Task: estimate the r²SCAN result for In2Ga3Al3N8 in #156.
Answer: unit cell volume 192.6 Å³ and number of formula units Z 1

Task: estimate the r2SCAN+rVV10 result for Mo2PtRh in #139.
Answer: unit cell volume (8 atoms) 117.4 Å³ and volume per atom 14.68 Å³

Q: What does non-SCC DFTB (tight binding) give for SiO2 (silicon dioxide) in #182?
A: The volume of the unit cell (Z = 4) is 176.8 Å³.

Q: What does r²SCAN give for Mg3Ga in #221?
A: The cell volume (4 atoms) is 79.84 Å³ and the volume per atom is 19.96 Å³.